Calculated properties

Q: What does DFT (r2SCAN) give for Be and Zn on each other's sites in RbZnBe3F9 (space group P-6c2) (charge: 0) (remark: ends as another defect, in which an exchanged atom lies far from the site that it was given)?
A: The defect formation energy E<sub>form</sub> of a closely spaced antisite pair is 1.46 eV.